formula, symmetry, method, result
NaAlSiS4, I-4, r2SCAN, volume of the unit cell (Z = 2) 330.4 Å³
A-type Lu2O3, -, PBEsol, volume of the conventional unit cell 62.87 Å³; number of atoms in the cell 5
AuIn5Se8, P-42m, r²SCAN+rVV10, volume of the unit cell 391.4 Å³; number of formula units Z 1; volume per atom 27.96 Å³
tetragonal intermetallic Ba2LiAg3Sn4, P-4m2, PBEsol, cell volume (Z = 1) 257.1 Å³
monoclinic Sn3GeHfSiN8, Pm, PBEsol, unit cell volume 211.2 Å³; number of atoms in the cell 14; volume per atom 15.08 Å³
hexagonal Gd2O3, P-3m1, PBEsol, volume of the unit cell (Z = 1) 69.38 Å³; volume per atom 13.88 Å³
Ta4TiNb4, Fmmm, PBEsol, volume of the conventional unit cell (36 atoms) 629.0 Å³
rhombohedral Sn2SeI2, R-3m, r²SCAN+rVV10, volume of the unit cell (hexagonal axes) 519.6 Å³; number of formula units Z 3